When tetragonal Cu4GeSi3Sr2 (space group P-4m2) is calculated with r²SCAN, the mean Sr Bader volume is 17.2 Å³, the mean Cu Bader volume is 15.7 Å³, the mean Ge Bader volume is 19.4 Å³ and the mean Si Bader volume is 19.6 Å³.
When V5As3 (space group Pnma) is calculated with r²SCAN, the mean V Bader volume is 11.4 Å³ and the mean As Bader volume is 21.1 Å³.
We ran r2SCAN+rVV10 on C6H4BrCu2N5 (space group Cc) and found that its mean Cu Bader volume is 15.7 Å³, its mean C Bader volume is 9.5 Å³, its mean N Bader volume is 12.0 Å³, its mean H Bader volume is 5.6 Å³ and its mean Br Bader volume is 30.3 Å³.
We ran r2SCAN+U on monoclinic FeGaLi2O4 (space group P2/m) and found that its mean Li Bader volume is 3.0 Å³, its mean Fe Bader volume is 7.4 Å³, its mean Ga Bader volume is 6.9 Å³ and its mean O Bader volume is 12.9 Å³.